Calculated properties

| Formula | Space group | Method | Speed of sound (transverse waves) [km s⁻¹] | Debye sound velocity v<sub>D</sub> [km s⁻¹] | T<sub>D</sub> [K] | Theoretical minimum κ<sub>L</sub> [W/(m·K)] |
|---|---|---|---|---|---|---|
| tetragonal Hg<sub>4</sub>TeSe<sub>2</sub>S | I-42m | r2SCAN+rVV10 | 1.16 | 1.31 | 127 | 0.29 |